Simulation summary

1. TbAgTe2 (terbium silver telluride) [P-421m, No. 113]: r²SCAN (remark: 4f moments left out) magnetic moment 0.0 μB per atom
2. Cs4Sn2Te7 (cesium tin telluride) [C2/c, No. 15]: HSE06 calculated electronic band gap 1.9 eV
3. Na2SnGeBr6 [R3, No. 146]: r²SCAN+rVV10 shifted to the HSE06 gap n(E ⊥ c) at 589 nm 2.15, c-axis refractive index at 589 nm 2.14
4. RbLuZnS3 [Cmcm]: r²SCAN+rVV10 C11 94.5 GPa, C12 18.8 GPa, C13 15.3 GPa, C22 46.2 GPa, C23 12.0 GPa, C33 108 GPa
5. Be4SeTe3 [P-4m2, No. 115]: HSE06 lowest ω_opt(Γ) (< 0 if imaginary) 80.37 cm⁻¹
6. Sb4Te2Se [R-3m, No. 166]: r²SCAN+rVV10 atomic volume 31 A^3/atom
7. KSrPS4 [Pnma, No. 62]: r²SCAN+rVV10 E_form -1.4 eV atom⁻¹
8. FrSH [I4/m, No. 87]: r²SCAN+rVV10 valence-band hole effective mass within the ab plane 3.1 m_0, hole effective mass along the c axis 1.0 m_0
9. ScSbF6 [C2/m, No. 12]: HSE06+BSE binding energy Eb of the lowest-energy direct exciton 0.975 eV, first bright exciton energy EX 4.779 eV, n(589 nm) with excitonic effects 1.737
10. RbCuCoSe3 (rubidium copper cobalt selenide) [P21/m, No. 11]: r²SCAN magnitude of e²qQ/h at the Cu site 18.8 MHz, highest nuclear quadrupole resonance frequency of copper 10.3 MHz, principal EFG component Vzz at the Co site 1.31 ×10²¹ V/m², EFG asymmetry parameter η at the Co site 0.05, magnitude of e²qQ/h at the Co site 13.3 MHz, highest nuclear quadrupole resonance frequency of cobalt 2.85 MHz
11. (001) intermetallic TmPtAl surface [Pnma, No. 62], Tm termination above Pt: r²SCAN work function 3.4 eV
12. ScZr3C3Br2 [P2/c, No. 13]: r²SCAN E_form -1.3 eV atom⁻¹
13. BaNd2PdO5 [P4/mbm]: r²SCAN phonon free energy Fph(50 K) 50 meV atom⁻¹, phonon free energy Fph(100 K) 47 meV atom⁻¹, phonon free energy Fph(200 K) 33 meV atom⁻¹, phonon free energy Fph(298 K) 11 meV atom⁻¹, phonon free energy Fph(600 K) -99 meV atom⁻¹, phonon free energy Fph(1000 K) -300 meV atom⁻¹
14. (100) intermetallic Mn3Fe4 surface [I4mm, No. 107], 4.9 Å thick film: r²SCAN (remark: doubtful) work function 4.0 eV
15. BaLa2TiN4 (barium lanthanum titanium nitride) [Cmcm, No. 63]: r²SCAN Bader volume averaged over Ba sites 26.2 Å^3, Bader volume averaged over La sites 20.0 Å^3, Bader volume averaged over Ti sites 8.9 Å^3, Bader volume averaged over N sites 17.8 Å^3
16. V(C4O4)(OH)·3H2O [P-1]: r²SCAN+U+rVV10 site-projected magnetic moment of V 1.54 Bohr magnetons
17. δ-WO3, F_O, 2i site at (0.28, 0.26, 0.73), under the growth conditions most favorable for the defect: r²SCAN with HSE06 band edges (remark: further charges may be stable) ΔHf (EF = E_VBM + Eg/2) -1.39 eV
18. K3BiPu2Se6 (potassium bismuth plutonium selenide) [C2/m, No. 12]: r²SCAN+rVV10 Bader volume averaged over K sites 21.5 Å^3, Bader volume averaged over Bi sites 24.0 Å^3, Bader volume averaged over Pu sites 21.9 Å^3, Bader volume averaged over Se sites 38.0 Å^3
19. C18H28Br2 [P-1, No. 2]: HSE06 calculated electronic band gap 5.0 eV
20. K3UGe2O8 [P-3m1, No. 164]: r²SCAN+U U-site μ_spin magnitude (incl. SOC) 0.83 Bohr magnetons
21. Na3LaEr2S6 [C2/m]: HSE06 (remark: 4f levels left out) calculated smallest valence-to-conduction band separation at the same k-point 3.63 eV
22. MgHfPt2Sb2 [I-42d]: HSE06 + spin-orbit coupling σ/τ (undoped, 300 K) 0.10 ×10¹⁸ per Ω m s, σ/τ (undoped, 600 K) 0.53 ×10¹⁸ per Ω m s, σ/τ (undoped, 900 K) 1.3 ×10¹⁸ per Ω m s
23. Hf4CrZn3 [P4/mmm]: r²SCAN mean atoms-in-molecules (AIM) charge on Hf 1.04 e, mean atoms-in-molecules (AIM) charge on Cr -0.91 e, mean atoms-in-molecules (AIM) charge on Zn -1.09 e
24. Hf3InN (hafnium indium nitride) [Pm-3m, No. 221]: r²SCAN E_form -0.8 eV atom⁻¹